Simulation summary

ScTiTaNbCN3 (space group P3m1, No. 156); r²SCAN; mass density: 8.28 g/cm^3; energy relative to competing phases: 22 meV per atom; energy of cohesion: 7.21 eV per atom; electronic DOS g(EF): 0.06 per eV per atom
Sr2InGe2 (space group P4/mbm, No. 127); GGA-PBEsol; mass density: 5.47 g/cm^3; electronic DOS g(EF): 0.46 per eV per atom